Calculated properties

Q: What does r2SCAN+rVV10 give for Fm-3m TaC(100) on P-3m1 HfSe2(0001) (remark: this method failed a lab check: work of separation)?
A: The work of separation is 0.871 J/m².

Task: estimate the r2SCAN+U and HSE06 result for CrF2 [P2_1/c].
Answer: highest polar longitudinal frequency 621 cm-1